V2IrPd5 (Amm2)
functional: r²SCAN
energy above hull: 56 meV/atom
cohesive energy: 4.89 eV/atom
states at Fermi level: 0.72 per eV per atom
unenhanced Sommerfeld coefficient: 13.68 mJ/(mol K²)
density: 11.96 g/cm³
formation energy with spin-orbit coupling: -0.267 eV/atom